Calculated properties

- Ho2OsB6 (Pbam, #55), 189Os Mössbauer spectrum: DFT (r2SCAN) isomer shift against a source of ¹⁸⁹Ir (Os) 0.05 mm/s
- K3NaOsO6 (R-3c, #167), 189Os Mössbauer spectrum: DFT (r2SCAN) isomer shift against a source of ¹⁸⁹Ir (Os) -2.84 mm/s
- Ra2SrOsO6 (I4/m, #87), 189Os Mössbauer spectrum: DFT (r2SCAN) isomer shift against a source of ¹⁸⁹Ir (Os) -1.08 mm/s
- Rb4OsO4 (I4/m, #87), 189Os Mössbauer spectrum: DFT (r2SCAN) isomer shift against a source of ¹⁸⁹Ir (Os) -1.83 mm/s